compound, symmetry, system, theory, result
rhombohedral perovskite BiAlO3, -, -, DD-RSH-CAM with spin-orbit coupling, theoretical DD-RSH-CAM minimum direct gap minus fundamental gap 0.00 eV
HfCuAl, F-43m, -, PET-OMat-S (machine-learned potential), G_H 59.44 GPa; VRH Young's modulus 151.6 GPa; C11 202.4 GPa; C12 67.17 GPa; C44 54.55 GPa; ν_H 0.275
CoICl, I212121, -, r2SCAN+U+rVV10, density 3.92 g/cm3; E_hull (compound itself excluded from the hull) 50 meV/atom
ordered Ta0.4Nb0.6, R-3m, -, PBEsol, lowest optical phonon frequency at Γ (imaginary shown as negative) 113.4 cm^-1; ρ_ph(300 K) in the ab plane 19.05 uOhm cm; phonon resistivity ρ_ph parallel to c at T = 300 K 19.96 uOhm cm; electron-phonon coupling constant λ 0.954; 300 K electron mean free path 3.124 nm
Sm3TlC, Pm-3m, -, r2SCAN, density 8.64 g/cm3; E_hull (compound itself excluded from the hull) -76 meV/atom; DOS(E_F) 0.19 per eV per atom
B32 LiGa, -, -, PBEsol, K_0 48 GPa
CuNiMnO4, Imma, -, r2SCAN+U, density 5.68 g/cm3; E_hull (compound itself excluded from the hull) 48 meV/atom; DOS(E_F) 0.26 per eV per atom
GaAs (gallium monoarsenide), -, +3% axial strain along [001] at fixed cross-section, PBEsol, mean nearest-neighbour (NN) spacing 2.489 Å; minimum first-shell distance around As 2.489 Å; d_max from As to its first coordination shell 2.489 Å
VMoO5F, Pm, -, r2SCAN+rVV10, net magnetization 0.00 μB/atom
RuRhSb2, P21/m, -, r2SCAN+rVV10, net magnetization 0.00 μB/atom
WC-type NbN, P-6m2, +2% biaxial strain in the (11-20) plane, r2SCAN, density of states within about 0.2 eV of the Fermi energy 0.070 states/eV per atom; strain energy E_s 19.52 meV/atom; mean biaxial stress (tension positive) 14.10 GPa
ordered Mg0.5Zn0.5O, P-6m2, biaxially strained by -2% in the (0001) plane, PBEsol, "lowest optical phonon frequency at Γ (imaginary shown as negative) 146.0 cm^-1; Tr(κ_L)/3 at 300 K 23.74 W m⁻¹ K⁻¹; κ_L (⊥ c, 300 K) 20.26 W m⁻¹ K⁻¹; c-axis κ_lat at 300 K 30.70 W m⁻¹ K⁻¹; average lattice thermal conductivity of the isotopically pure crystal at 300 K 24.82 W m⁻¹ K⁻¹"
BaIn6Sb2, P4/mmm, -, r2SCAN, density 6.59 g/cm3; E_hull (compound itself excluded from the hull) 126 meV/atom; cohesive energy 2.66 eV per atom; DOS(E_F) 0.44 per eV per atom
RhAg, P3m1, -, PBEsol, density 11.66 g/cm3; mean nearest-neighbour (NN) spacing 2.676 Å; lattice parameter along the a axis 2.746 Å; length of lattice vector c 9.189 Å; avg. NN distance at the Ag site (12 neighbors) 2.805 Å
NbOI2 (niobium oxydiiodide), Pmn21, -, r2SCAN+D4, net magnetization 0.00 μB/atom
CaAlSiH, P3m1, "temperature: 300, bands: hse06, carriers: holes, doping: 19", "AMSET without the carriers' screening of phonons (r2SCAN's bands fitted to HSE06's, with spin-orbit coupling)", "μ_h (AMSET, 300 K) 153 cm² V⁻¹ s⁻¹; AMSET hole mobility along the second-best axis at 300 K 157 cm² V⁻¹ s⁻¹; ratio of POP to total scattering rate for holes in the pristine crystal at T = 300 K 88 %; hole POP scattering rate at 300 K (undoped crystal) 22.8 per ps; AMSET-calculated mobility at 300 K for a hole concentration of 10¹⁹ cm⁻³ 90 cm² V⁻¹ s⁻¹; p-type conductivity at p = 10¹⁹ cm⁻³ and 300 K (AMSET) 144 S/cm"